First-principles data

At the r²SCAN level, monoclinic Lu$_2$SrGeO$_6$ (P2$_1$) shows a net moment of 0.00 μB per formula unit.

At the r²SCAN level, orthorhombic Sn$_3$NiCa (Cmmm) shows a net moment of 0.00 μB per formula unit.

According to HSE06, tetragonal TaKN$_2$ (I-42d) has a net moment of 0.00 μB per formula unit.

According to r²SCAN, monoclinic Ni$_{12}$LiO$_{13}$ (C2/m) has a net moment of 0.00 μB per formula unit.

According to r2SCAN0, tetragonal GdYbLi$_2$F$_8$ (I-4) (remark: 4f moments left out; another spin order may be lower) has a net moment of 7.00 μB per formula unit.

At the LDA level, LaMn2Sn2 (I4/mmm) (remark: not the ground state) shows a net moment of 6.28 μB per formula unit.

According to r²SCAN, Ca2Pt2Sn (C2/c) has a net moment of 0.00 μB per formula unit.

According to r²SCAN, tetragonal Au$_6$W$_7$Ta$_8$ (I4/mmm) has a net moment of 0.00 μB per formula unit.

At the HSE06 level, orthorhombic CdCu$_2$SiS$_4$ (Pmn2$_1$) shows a net moment of 0.00 μB per formula unit.

According to r2SCAN+rVV10, orthorhombic PdCl$_4$ (Cmmm) has a net moment of 0.00 μB per formula unit.

According to r²SCAN, TlSbB2O6 (Cc) has a net moment of 0.00 μB per formula unit.

At the r²SCAN level, tetragonal Al$_2$La$_9$BaN$_8$ (P4mm) (remark: the magnetic order is undecided) shows a net moment of 0.98 μB per formula unit.

According to r2SCAN+rVV10, triclinic VRh$_7$Se$_{36}$Cl$_{24}$ (P1) (remark: the magnetic order is undecided) has a net moment of 2.00 μB per formula unit.

At the r²SCAN level, trigonal Cu$_2$PdH$_2$ (P-3m1) shows a net moment of 0.00 μB per formula unit.

According to PBEsol, rhombohedral Al$_2$Cu$_2$Co (R3m) (remark: another spin order may be lower) has a net moment of 1.06 μB per formula unit.

At the r²SCAN level, monoclinic Ni$_3$PdK$_2$O$_6$ (C2/m) shows a net moment of 0.00 μB per formula unit.

According to r²SCAN, Zr3B2CS2 (P3m1) has a net moment of 0.00 μB per formula unit.

At the r2SCAN+U+rVV10 level, monoclinic CuCrN$_4$H$_{12}$O$_4$ (C2/c) shows a net moment of 0.00 μB per formula unit.

According to optB86b-vdW, monoclinic Tl$_2$SeO$_3$ (Cc) has a net moment of 0.00 μB per formula unit.

According to r2SCAN+U, layered perovskite Ti$_2$Nd$_2$O$_7$ (remark: 4f moments left out) has a net moment of 0.00 μB per formula unit.

According to r²SCAN, Sm9Ga4 (I4/m) (remark: 4f moments left out) has a net moment of 0.00 μB per formula unit.

At the r²SCAN level, monoclinic In$_2$Zn$_5$S$_8$ (C2) shows a net moment of 0.00 μB per formula unit.

At the r2SCAN+rVV10 level, tetragonal Sn$_2$TlMg$_2$As$_5$ (P-4) shows a net moment of 0.00 μB per formula unit.

According to r²SCAN, monoclinic VNaSe$_2$F$_2$ (P2$_1$) has a net moment of 0.00 μB per formula unit.

At the r²SCAN level, Cu2PbS4Si (Ama2, No. 40) shows a net moment of 0.00 μB per formula unit.

At the r²SCAN level, orthorhombic CoY$_4$Ge$_8$ (Pmm2) (remark: the magnetic order is undecided) shows a net moment of 0.00 μB per formula unit.

At the r²SCAN level, orthorhombic MgAgPO$_4$ (Cmcm) shows a net moment of 0.00 μB per formula unit.

At the r2SCAN+rVV10 level, K2ZnCl4 (dipotassium tetrachlorozincate) (Pnma, #62) shows a net moment of 0.00 μB per formula unit.

At the r2SCAN+rVV10 level, tetragonal CaC$_2$ (I4/mmm) shows a net moment of 0.00 μB per formula unit.

At the PBE level, monoclinic CuNi$_4$Co (Cm) (remark: another spin order may be lower) shows a net moment of 4.05 μB per formula unit.

At the r²SCAN level, monoclinic TlSbO$_2$ (C2/c) shows a net moment of 0.00 μB per formula unit.

At the r²SCAN level, tetragonal AlFeIr$_2$ (P4/mmm) shows a net moment of 4.4 μB per formula unit.